Computed values

formula  space group  functional  rms displacement at 298 K (Al, c) [Å]  rms displacement at 298 K (Al, perpendicular to c) [Å]  rms displacement at 298 K (Ge, c) [Å]  rms displacement at 298 K (Ge, perpendicular to c) [Å]  rms displacement at 298 K (S, c) [Å]  rms displacement at 298 K (S, perpendicular to c) [Å]
AlGeS  R-3m  r²SCAN+rVV10  0.109  0.100  0.104  0.110  0.119  0.095